First-principles data

We ran r2SCAN on Ag5Sn3 (space group Cmcm) and found that its interband part of Im ε(ω) at a photon energy of 0.5 eV is 150, its interband part of Im ε(ω) at a photon energy of 0.75 eV is 96, its interband part of Im ε(ω) at a photon energy of 1 eV is 56, its interband part of Im ε(ω) at a photon energy of 1.25 eV is 37, its interband part of Im ε(ω) at a photon energy of 1.5 eV is 31 and its interband part of Im ε(ω) at a photon energy of 2 eV is 21.
When SrPdAl (space group Pnma) is calculated with r2SCAN, the mean Bader atomic volume of strontium is 19.4 Å³, the mean Bader atomic volume of palladium is 33.1 Å³ and the mean Bader atomic volume of aluminum is 16.7 Å³.
When C9H8N2O (space group P-1) is calculated with r2SCAN+rVV10, the energy above the convex hull is 180 meV atom⁻¹, the energy of cohesion is 5.15 eV/atom and the D_calc is 1.47 g cm⁻³.
We ran evGW0@r2SCAN on ordered In0.6Ga0.2Al0.2N (space group R3m) (-1.5% (10-10) biaxial strain) and found that its calculated E_gap is 1.02 eV.
We ran r2SCAN+rVV10 with HSE06 band edges on Zr substituting for Tb in BaTb2S4 (space group Pnma) (4c site at fractional coordinates (0.08, 0.25, 0.9), growth optimized for forming this defect) (remark: further charges may be stable) and found that its E_f(q = +1, EF = E_VBM) is -1.94 eV, its E_f(q = 0, EF = E_VBM) is 0.33 eV and its E_f(q = -1, EF = E_VBM) is 3.58 eV.
We ran r2SCAN on LaMnNiC2 (space group I-4m2) and found that its 5d orbital population per La atom (occupied states) is 2.0, its 4f orbital population per La atom (occupied states) is 0.3, its La 4f-band center vs. EF (occupied states) is -1.95 eV, its 3d orbital population per Mn atom (occupied states) is 5.8, its Mn 3d-band center vs. EF (occupied states) is -2.42 eV and its 3d orbital population per Ni atom (occupied states) is 8.6.
When n-type conduction in lithium hexafluorostannate (space group P4_2/mnm) is calculated with r2SCAN with spin–orbit coupling, the (S²σ/τ)_max at T = 600 K is 9.9 ×10¹⁰ W/(m K² s) and the (S²σ/τ)_max at T = 900 K is 17 ×10¹⁰ W/(m K² s).
We ran r2SCAN+U on VSb3(PO4)4 (space group Pm) and found that its spin splitting between the valence band edges is 0.01 eV and its fully spin-polarised energy range at the bottom of the conduction band is 1.23 eV.
We ran a thermal average over PBEsol's bands (fitted to HSE06's, with spin-orbit coupling) on BeTe (space group F-43m) and found that its m*h,cond (HSE06 bands) is 0.370 m₀.
When MoTcBr7 (space group P1) is calculated with r2SCAN+rVV10, the net spin moment is 0.00 Bohr magnetons per atom.
When ordered Hf0.5Ti0.5O2 (space group I4_1md) (uniaxially strained by +3.6% along [001]) is calculated with PET-OMat-S+D3(BJ) (machine-learned potential), the lowest optical phonon frequency at Γ (imaginary shown as negative) is -51.76 1/cm.
When LiScCoSb (space group F-43m) is calculated with r2SCAN, the shear modulus μ is 74 GPa and the Young's modulus is 182 GPa.
We ran r2SCAN+rVV10 with HSE06 band edges on F substituting for Se in Cd2ZnTe2Se (space group Cmc2_1) and found that its ZPL of the conduction-band-to-defect transition (initial charge state 0) is 0.93 eV and its Franck–Condon shift for electron capture at charge 0 is 1.30 eV.
When the Mg3Hf2ZrN6(111) surface (space group C2/m) (top layer MgHfN2, then MgZrN2, from the bulk band edges) is calculated with r2SCAN, the E_vac − E_CBM is 2.95 eV.
We ran LDA on delafossite copper gallium oxide (space group R-3m) and found that its ΔEf is -1.58 eV/atom.
When Na8Ca2Zr26N39 (space group P1) is calculated with r2SCAN, the shear modulus μ is 79 GPa and the Young's modulus is 197 GPa.